crystal; symmetry; case; theory; remark; result
cubic HfIrCu4; F-43m, #216; -; r²SCAN; -; "400–700 nm absorption cross section per volume of a sphere in water in the small-particle limit 12 μm²/μm³; 700–1350 nm absorption cross section per volume of a sphere in water in the small-particle limit 5.4 μm²/μm³"
tetragonal Ca2Ag5Zn2; P4/mmm, #123; -; r²SCAN; -; "bare Drude plasma energy 6.02 eV; smallest eigenvalue of the unscreened plasma frequency tensor 4.80 eV; lowest plasmon energy ħω_pl 8.72 eV; plasmonic figure of merit −ε′/ε″ at 633 nm 2.1; αs (opaque sample) 18 %; T_vis of a 10 nm film 40 %"
tetragonal BeCaO2; I-42d, #122; +1.5% isotropic strain within the (001) plane; HSE; -; cell volume per atom 10.2 A^3/atom
rhombohedral CuNiF2; R-3m, #166; -; r2SCAN+U+rVV10; -; total magnetic moment per atom 0.50 Bohr magnetons per atom
trigonal Zr2Nb3CrN6; P3m1, #156; ferromagnetic (0001) planes stacked antiferromagnetically; HSE; -; calculated band gap 0.00 eV
HfSiO4; I41/amd; F on O's site next to interstitial H; HSE; "the host may rearrange around F_O–H_i(-2); the host may rearrange around F_O(-1)"; binding energy of the complex (F(O)¹⁻ + H(i)¹⁻ -> (F(O)-H(i))²⁻, energy cost of separating the pair) -0.36 eV
hexagonal BaAl4O7; P6_3/m, #176; -; r²SCAN; -; "Voigt–Reuss–Hill shear modulus 94.21 GPa; Hill-averaged Young's modulus 237.9 GPa; c11 295.4 GPa; c12 127.5 GPa; c13 78.20 GPa; c33 344.0 GPa"
Co3NiAlGe3; R3; -; r²SCAN; -; DOS at EF 0.16 per eV per atom
tetragonal Eu2Rh2Al8SiGe3; I4mm, #107; -; GGA-PBEsol; -; "average DOS within approximately ±0.4 eV of the Fermi level 0.635 states/eV per atom; spin polarization near EF 63.44 %; highest spin magnetic moment among all atomic sites 6.518 μB"
monoclinic Li2ZnSiSe2S2; C2, #5; -; HSE; -; minimum optical phonon frequency ω_min at the Γ point (imaginary modes negative) 83.68 cm-1
Al0.52Ti0.35Ta0.13O1.8 glass; -; -; r2SCAN+rVV10; a learned potential made the glass; "cv (harmonic, 100 K) 0.190 J g⁻¹ K⁻¹; cv (harmonic, 150 K) 0.318 J g⁻¹ K⁻¹; cv (harmonic, 200 K) 0.425 J g⁻¹ K⁻¹; cv (harmonic, 250 K) 0.511 J g⁻¹ K⁻¹; cv (harmonic, 300 K) 0.577 J g⁻¹ K⁻¹; cv (harmonic, 400 K) 0.665 J g⁻¹ K⁻¹"
tetragonal PtTiO4; I4_1md, #109; -; r²SCAN; -; "maximum thickness-shear electromechanical coupling coefficient k² 0.2 %; largest effective transverse piezoelectric coefficient of a clamped film 0.48 C/m2; maximum harvesting FOM (e31,f)²/(ε_0ε_r) 0.7 GPa"
hexagonal RbSnIO6; P6_322, #182; -; r²SCAN; -; K0 53 GPa
cubic MnCr2Se2S2; F-43m, #216; T = 600 K; r²SCAN; -; "phonon thermal conductivity 5.2 W/mK; monoisotopic lattice thermal conductivity 5.2 W/mK; lattice contribution to the thermal conductivity with 100 nm grains 2.9 W/mK; lattice thermal diffusivity αL 2.6 mm²/s; volumetric heat capacity at constant volume 2.03 MJ/(m³ K); heat-capacity-weighted anharmonic phonon linewidth as a percentage of frequency 1.5"
tetragonal Ba2Pd3AuGa4; P-4m2, #115; -; r²SCAN; -; "G-modulus 14.4 GPa; elastic modulus (E) 40.5 GPa; lateral contraction ratio ν 0.41; D_calc 8.20 g/cm^3; B 73.9 GPa; universal anisotropy 4.4"
orthorhombic MnGeO4; Pmn2_1, #31; temperature: 300, grain: 20; Boltzmann equation in r2SCAN; -; "average phonon broadening relative to mode frequency at 300 K from the BTE with the r2SCAN functional 0.78 %; fractional contribution of intermode tunnelling to κph at T = 300 K from the phonon Boltzmann equation in r2SCAN 1.13 %"
monoclinic Zr2AgSi; P2/m, #10; -; r²SCAN; -; "D_calc 6.99 g/cm^3; signed distance to the hull of all other phases (positive above) 58 meV/atom; E_coh per atom 5.29 eV atom⁻¹; density of states at the Fermi level 0.73 per eV per atom"
orthorhombic Sc3SiS2; Immm, #71; (011) surface, Sc-terminated, with Si beneath; r²SCAN; -; work function Φ 3.12 eV
tetragonal ordered In0.5Al0.5P; I-42d, #122; Al self-interstitial; HSE; further charges may be stable; "trap level Et − Ev (2+/3+) 1.06 eV; trap depth Ec − Et (2+/3+) 1.30 eV; trap level Et − Ev (1+/2+) 1.48 eV; trap depth Ec − Et (1+/2+) 0.87 eV; trap level Et − Ev (0/1+) 2.31 eV; trap depth Ec − Et (0/1+) 0.04 eV"
rhombohedral TaSi3Ge4; R3m, #160; -; GGA-PBEsol; -; E_f 0.34 eV atom⁻¹
Ti5TaNb2; Cm; -; r²SCAN; -; DOS at EF 1.21 per eV per atom
orthorhombic Ni3P (trinickel phosphide); Cmcm, #63; (001) surface, film thickness 6.6 Å; PET-OMat-S (machine-learned potential); -; specific surface energy 1.94 J/m²
tetragonal Ba2Sr2Bi2O; I4/mmm, #139; -; r2SCAN+rVV10 and r2SCAN; -; "Fröhlich α (electrons) 1.09; electron polaron binding energy 20 meV; polaron effective mass m*p (electron) 0.23 m_e; hole Fröhlich coupling constant 1.39; binding energy of the hole polaron 25 meV; hole polaron effective mass 0.40 m_e"
tetragonal Au2Bi; I4/mmm, #139; -; r²SCAN; -; "closest Au–Au contact distance 2.87 angstrom; distance between the nearest gold and bismuth atoms 3.14 angstrom"